r2SCAN meta-GGA predicts that Ni6Zn2B in Fm-3m, no. 225 has a nearest neighbours (Ni–B) of 1.90 Å and a nearest neighbours (Ni–Zn) of 2.57 Å.

HSE06 hybrid DFT gives ScRh2Ge2 in I4/mmm, no. 139 a calculated band gap of 0.00 eV.

r2SCAN+rVV10 and r2SCAN predicts that ordered Mg0.5Cd0.5Te in Amm2, no. 38 has a mean longitudinal polar phonon of 21 meV.

r2SCAN meta-GGA predicts that Sr2Zn17 in R-3m, no. 166 has an interband ε2 (0.5 eV) of 144, an interband ε2 (0.75 eV) of 77, an interband ε2 (1 eV) of 44, an interband ε2 (1.25 eV) of 32, an interband ε2 (1.5 eV) of 33 and an interband ε2 (2 eV) of 32.

r2SCAN meta-GGA predicts that HfAgAu2 in Fm-3m has a permittivity at 633 nm (ε1) of -7.3 and a permittivity at 633 nm (ε2) of 5.8.

r2SCAN+rVV10 gives K3GaS3 in P21/c, no. 14 an electrons per atom (filled shells, K 3p) of 6.0, a band centre from the valence band top (filled shells, K 3p) of -12.94 eV, an electrons per atom (filled shells, Ga 4s) of 0.9, a band centre from the valence band top (filled shells, Ga 4s) of -6.80 eV, an electrons per atom (filled shells, Ga 4p) of 1.8 and an electrons per atom (filled shells, S 3p) of 5.0.

r2SCAN meta-GGA predicts that Sc3Mg2Tc in P-3m1, no. 164 (spin-orbit: if heavy) has a resistivity at 300 K of a square wire 8 nm wide in r2SCAN, with any correction for spin-orbit coupling of 61.2 μΩ cm.

r2SCAN with spin–orbit coupling predicts that electrons in pseudocubic Si3P4 in P-43m, no. 215 (remark: The undoped crystal's own electrons and holes change the coefficient by 10 μV/K or more up to 10¹⁸ per cm³ at 600 K and up to 10¹⁹ at 900 K, and the second set's often at heavier doping and lower temperature too. Those values hang on the gap, and on giving electrons and holes the same relaxation time. r2SCAN usually makes a gap too narrow. HSE06 gives these bands a gap of 1.02 eV) has a highest power factor over relaxation time (with a coefficient of at least 100 microvolt per K, 600 K) of 25 ×10¹⁰ W/(m K² s).